Simulation summary

PBEsol gives Ti3SnH [Pm-3m] an electronic density of states near the Fermi level (within about 0.2 eV) of 1.196 states/eV per atom, a free-carrier plasma energy averaged over all directions of 2.923 eV and a ⟨ρλ⟩ (orientational average) of 11.59 10⁻¹⁶ Ω m².

HSE06 gives Au5Zn3 [P4/mmm] (+1% equibiaxial strain in (001)) an electronic density of states near the Fermi level (within about 0.2 eV) of 0.194 states/eV per atom.

HSE06 gives a (10-11) film of AlB2 (about 10 Å thick) an electronic density of states near the Fermi level (within about 0.2 eV) of 0.073 states/eV per atom.

mBEEF predicts that a sheet of V2MoS6 [C2/m] (2 monolayers) (remark: doubtful) has an electronic density of states near the Fermi level (within about 0.2 eV) of 0.344 states/eV per atom.

r2SCAN+SOC predicts that MgZr3Zn2NiAl2 [Amm2] has an electronic density of states near the Fermi level (within about 0.2 eV) of 0.327 states/eV per atom.

AM05 predicts that LaY2NC2 [P-3m1] (+2% biaxial strain in (0001), no Poisson relaxation) has an electronic density of states near the Fermi level (within about 0.2 eV) of 1.050 states/eV per atom, a strain energy of 11.27 meV/atom and an avg. in-plane stress (+ = tension) of 5.244 GPa.

AM05+SOC predicts that VNi7 [Fm-3m] has an electronic density of states near the Fermi level (within about 0.2 eV) of 1.313 states/eV per atom, a largest local spin magnetic moment μ_spin of 0.448 μ_B and a largest magnitude of the atomic orbital moment μL of 0.051 μ_B.

LDA predicts that HfIrRhSn [I-4m2] has an electronic density of states near the Fermi level (within about 0.2 eV) of 0.454 states/eV per atom and a mean Fermi speed of 2.439 10⁵ m/s.

r2SCAN+SOC gives NbN [R3m] an electronic density of states near the Fermi level (within about 0.2 eV) of 0.406 states/eV per atom and a mean Fermi speed of 3.453 10⁵ m/s.

PBEsol predicts that EuCa6 [R-3] (-1.2% equibiaxial strain in (0001)) (remark: doubtful: the average over energy may be far from the value at the Fermi level itself, and can even change the other way) has an electronic density of states near the Fermi level (within about 0.2 eV) of 1.339 states/eV per atom.

LDA (VWN) predicts that FeCo6Sb [P4/mmm] has an electronic density of states near the Fermi level (within about 0.2 eV) of 1.517 states/eV per atom, a near-EF spin polarization of -36.69 % and a largest local spin magnetic moment μ_spin of 2.260 μ_B.

LDA (VWN) predicts that CaMgIn [P4/nmm] (1 GPa) has an electronic density of states near the Fermi level (within about 0.2 eV) of 0.460 states/eV per atom.

AM05 gives Ga4NP2Sb [P3m1] (+2% [1-100] uniaxial strain, lateral dimensions fixed) an electronic density of states near the Fermi level (within about 0.2 eV) of 0.110 states/eV per atom.

MS2 gives NiSi [Pmmn] (sheared by +5.4% between the [010] and [100] axes) an electronic density of states near the Fermi level (within about 0.2 eV) of 0.263 states/eV per atom and a mean Fermi speed of 5.800 10⁵ m/s.

PBEsol predicts that Ti5In2Sn [I4/mmm] has an electronic density of states near the Fermi level (within about 0.2 eV) of 1.052 states/eV per atom, a Voigt–Reuss–Hill shear modulus of 58.95 GPa, a Hill-averaged Young's modulus of 151.2 GPa, a C11 of 158.7 GPa, a C12 of 107.7 GPa and a C13 of 86.58 GPa.

PBEsol gives Fe3Ni3Sb2As [P-6] (remark: not the ground state) an electronic density of states near the Fermi level (within about 0.2 eV) of 0.923 states/eV per atom, a near-EF spin polarization of -54.88 % and a largest local spin magnetic moment μ_spin of 2.288 μ_B.

PBEsol gives Y3GaSi3 [Imm2] an electronic density of states near the Fermi level (within about 0.2 eV) of 0.410 states/eV per atom.

LDA gives a (010) film of Ti3Ir2NiIn2Al (around 13 Å in thickness, indices relative to the ordered structure's axes, outermost In exchanged for Ga) an electronic density of states near the Fermi level (within about 0.2 eV) of 0.721 states/eV per atom.

LDA predicts that CuSiP2 [I-42d] has an electronic density of states near the Fermi level (within about 0.2 eV) of 0.544 states/eV per atom.

PBEsol gives Fe6In2SnSb [P-6m2] (at the lattice parameters of Pd6In2SnSb) an electronic density of states near the Fermi level (within about 0.2 eV) of 0.868 states/eV per atom, a near-EF spin polarization of -52.65 % and a largest local spin magnetic moment μ_spin of 2.649 μ_B.

MN15-L predicts that CrFe5Al4 [P4/mmm] (remark: doubtful) has an electronic density of states near the Fermi level (within about 0.2 eV) of 1.177 states/eV per atom, a near-EF spin polarization of -71.97 % and a largest local spin magnetic moment μ_spin of 2.900 μ_B.

MS2 predicts that YPd2Zn [Fm-3m] has an electronic density of states near the Fermi level (within about 0.2 eV) of 0.566 states/eV per atom and a mean Fermi speed of 6.635 10⁵ m/s.

LDA gives Ge3C [R3m] an electronic density of states near the Fermi level (within about 0.2 eV) of 0.162 states/eV per atom, a mean Fermi speed of 4.506 10⁵ m/s, a Voigt–Reuss–Hill shear modulus of 49.52 GPa, a Hill-averaged Young's modulus of 127.1 GPa, a C11 of 144.8 GPa and a C12 of 60.66 GPa.

HSE06 predicts that GeTe3 [P4/mmm] (remark: doubtful: the k-mesh, or the interpolation on it, may be too coarse) has an electronic density of states near the Fermi level (within about 0.2 eV) of 0.287 states/eV per atom and a mean Fermi speed of 15.06 10⁵ m/s.